Simulation summary

formula, symmetry, theory, unit-cell volume (Z = 3) [Å³]
VRuSi, P31m, DFT-PBEsol, 119.7